When IrCuSn2 (P-3m1) is calculated with r²SCAN (remark: metallic, and in good metals electrons carry most of the heat), the ratio of bulk to shear moduli (K/G) is 2.78, the longitudinal sound velocity is 4.00 km s⁻¹, the transverse sound velocity is 1.97 km s⁻¹, the Debye-averaged speed of sound is 2.22 km s⁻¹, the Debye temperature T_D is 246 K and the minimum lattice thermal conductivity is 0.62 W/mK.

When SnZn2La8 (C2/m) is calculated with r²SCAN (remark: metallic, and in good metals electrons carry most of the heat), the ratio of bulk to shear moduli (K/G) is 2.53, the longitudinal sound velocity is 2.99 km s⁻¹, the transverse sound velocity is 1.52 km s⁻¹, the Debye-averaged speed of sound is 1.70 km s⁻¹, the Debye temperature T_D is 161 K and the minimum lattice thermal conductivity is 0.34 W/mK.

We ran r²SCAN+rVV10 on V2S (P4/nmm) (remark: metallic, and in good metals electrons carry most of the heat) and found that its ratio of bulk to shear moduli (K/G) is 1.29, its longitudinal sound velocity is 5.61 km s⁻¹, its transverse sound velocity is 3.46 km s⁻¹, its Debye-averaged speed of sound is 3.82 km s⁻¹, its Debye temperature T_D is 469 K and its minimum lattice thermal conductivity is 1.2 W/mK.

We ran r²SCAN on ZnIrZr (Cmcm) (remark: metallic, and in good metals electrons carry most of the heat) and found that its ratio of bulk to shear moduli (K/G) is 2.36, its longitudinal sound velocity is 4.87 km s⁻¹, its transverse sound velocity is 2.53 km s⁻¹, its Debye-averaged speed of sound is 2.84 km s⁻¹, its Debye temperature T_D is 328 K and its minimum lattice thermal conductivity is 0.84 W/mK.